{"formula": "Eu3NbN4", "sg": "Fmm2", "xc": "r²SCAN", "net magnetic moment [μB per formula unit]": 20.0}
{"formula": "Y2Co17C", "sg": "C2/m", "xc": "r²SCAN", "net magnetic moment [μB per formula unit]": 28.56}
{"formula": "Mg5SeS4", "sg": "I4/mmm", "xc": "r²SCAN", "net magnetic moment [μB per formula unit]": 0.00}
{"formula": "Cr1 Mo1 Pt14", "sg": "P4/mmm", "xc": "r²SCAN", "net magnetic moment [μB per formula unit]": 0.00}